Computed values

Nb2CoNi3Si4 in C222 by r²SCAN -> cell volume V (Z = 2) 255.0 Å³
TiV2NbO8 in No. 6 by PET-OMat-S (machine-learned potential) (remark: doubtful: it relaxed to a cell whose proportions differ from the given one's by over 8%) -> volume of the conventional unit cell 215.0 Å³, number of formula units Z 1
Dy4GaSbS9 in Aea2 by optB88-vdW -> cell volume 2634 Å³, number of atoms in the cell 120
chalcopyrite ZnGeSb2 in I-42d by DFT-LDA -> volume of the conventional unit cell (Z = 4) 432.3 Å³